At the AM05 level, CoCu2Al4 intermetallic (R-3m) shows a density of states N(E) averaged over approximately E_F ± 0.4 eV of 0.488 states/eV per atom, a spin polarization ratio near the Fermi energy of -13.17 % and a largest atomic spin magnetic moment of 0.575 μ_B.

According to WC, a selenium-for-sulfur substitution (site 2 of 2) in Y6SbP2S3 (P-1) (substitution level 1/9) has a density of states N(E) averaged over approximately E_F ± 0.4 eV of 0.327 states/eV per atom.

According to SCAN+rVV10, a neutral vacant rhodium site in ZrRhNiIn intermetallic (F-43m) (32 atoms per supercell) has a density of states N(E) averaged over approximately E_F ± 0.4 eV of 0.704 states/eV per atom.

At the rev-vdW-DF2 level, Bi3CrSe6S2 (C2/m) (lattice parameters set to CrSb3Se6S2 values) shows a density of states N(E) averaged over approximately E_F ± 0.4 eV of 0.585 states/eV per atom, a spin polarization ratio near the Fermi energy of 12.56 % and a largest atomic spin magnetic moment of 2.190 μ_B.

At the DFT (PBEsol) level, hafnium indium nitride (HfInN2) (P4/nmm) shows a density of states N(E) averaged over approximately E_F ± 0.4 eV of 0.204 states/eV per atom.

At the DFT (PBEsol) level, LiNbIrAl (P-42m) shows a density of states N(E) averaged over approximately E_F ± 0.4 eV of 0.255 states/eV per atom, a Voigt–Reuss–Hill shear modulus of 87.12 GPa, a polycrystalline Young's modulus (Hill) of 223.0 GPa, a frequency of the highest optical mode at Γ in the computed cell of 474.7 cm-1, an energy relative to the ordered F-43m structure of 130.8 meV/atom and a Poisson's ratio from the Hill-averaged bulk and shear moduli of 0.280.

According to r2SCAN-L, Zn substituting for Cu in Rh2CuSi (Fm-3m) (1 in 8) has a density of states N(E) averaged over approximately E_F ± 0.4 eV of 0.381 states/eV per atom.

According to optB88-vdW, Ca2In (Pnma) (-1% biaxial strain in the (001) plane) has a density of states N(E) averaged over approximately E_F ± 0.4 eV of 0.804 states/eV per atom, an elastic strain energy of 1.210 meV/atom and a mean in-plane stress (negative in compression) of -0.639 GPa.